First-principles data

Measurements on SnS (orthorhombic, Pnma) find a density of 5.08 g/cm³. Calculations on SnS (tin monosulfide) (P4_2/mmc) with r2SCAN yield a ρ of 4.756 g/cc, a ⟨dNN⟩ of 2.684 Å, an a-axis length of 3.663 Å, a c of 7.846 Å and an average nearest-neighbor distance at the 4-coordinate Sn site of 2.684 Å.
With PBE, we obtain for CsB3Br3 (Fm-3m) a ρ of 3.12 g/cc, a formation energy with respect to competing phases of 173 meV atom⁻¹ and an E_coh per atom of 4.04 eV/atom.
Calculations on YRh2Zn3 (Pmma) with PBEsol yield a ρ of 8.43 g/cc and a Fermi-level density of states of 0.48 per eV per atom.
Calculations on AuGeTe2 (R-3m) with r2SCAN yield a ρ of 8.82 g/cc, a formation energy with respect to competing phases of 89 meV atom⁻¹, an E_coh per atom of 2.96 eV/atom and a Fermi-level density of states of 0.46 per eV per atom.
Calculations on Na2PtP (P6_3/mmc) with r2SCAN yield a ρ of 6.02 g/cc.
Calculations on TaOBr2 (C2/m) with r²SCAN+rVV10 yield a ρ of 6.56 g/cc, a formation energy with respect to competing phases of -16 meV atom⁻¹ and an E_coh per atom of 5.34 eV/atom.
With PBE, we obtain for La3Ga4Cl (I4/mcm) a ρ of 6.28 g/cc, a formation energy with respect to competing phases of -40 meV atom⁻¹, an E_coh per atom of 4.09 eV/atom and a Fermi-level density of states of 0.37 per eV per atom.
With r2SCAN, we obtain for LiScGe (P6_3mc) a ρ of 4.03 g/cc, a formation energy with respect to competing phases of 30 meV atom⁻¹, an E_coh per atom of 3.87 eV/atom and a Fermi-level density of states of 0.19 per eV per atom.
Calculations on C2N4Se2 (C2/m) with r²SCAN+D4 yield a ρ of 3.10 g/cc and a formation energy with respect to competing phases of 515 meV atom⁻¹.
With r2SCAN, we obtain for ThRh6SnAs3 (P-6m2) a ρ of 10.88 g/cc, an E_coh per atom of 5.29 eV/atom and a Fermi-level density of states of 0.419 per eV per atom.
With r2SCAN, we obtain for K2Pd3Se4 (Fmmm) a ρ of 5.08 g/cc, a formation energy with respect to competing phases of -43 meV atom⁻¹ and an E_coh per atom of 3.49 eV/atom.
With r2SCAN, we obtain for Th3PbN (Pm-3m) a ρ of 12.08 g/cc, a formation energy with respect to competing phases of 104 meV atom⁻¹, an E_coh per atom of 5.90 eV/atom and a Fermi-level density of states of 1.01 per eV per atom.